DFT-r2SCAN gives KNaLaNbO5 in P4/nmm an energy above the ground-state hull of 0.0 meV per atom, a cohesive energy per atom of 5.87 eV atom⁻¹ and a D_calc of 4.47 g/cm³.
DFT-r2SCAN predicts that Ta8Co in I4/mmm has a cobalt electric field gradient (Vzz) of 4.28 ×10²¹ V/m², an electric field gradient asymmetry η at the cobalt nucleus of 0.00, a Co NQCC (absolute value) of 43.5 MHz and a maximum cobalt nuclear quadrupole resonance (NQR) frequency of 9.32 MHz.